Q: What does r²SCAN+rVV10 with HSE06 band edges give for a chromium substitutional on magnesium in Mg4Se3S (space group Pmn2_1, #31) (site 2a: 0 0.15 0)?
A: The emission width at 300 K (electron capture at charge +1) is 0.40 eV.